TeBrO3F5 (P21/c) by r2SCAN+rVV10 → Fröhlich coupling constant for electrons 7.04, hole Fröhlich coupling constant α 9.67, average LO phonon energy 46 meV, static dielectric constant ε$_0$ in the Fröhlich polaron model 3.9
Rb$_2$PtS$_2$ (Immm) by r2SCAN+rVV10 → Fröhlich coupling constant for electrons 2.30, large electron polaron binding energy 43.62 meV, electron large-polaron effective mass 1.307 m_e, hole Fröhlich coupling constant α 2.80, Fröhlich polaron binding energy for holes 54.0 meV, Fröhlich polaron mass for holes 2.580 m_e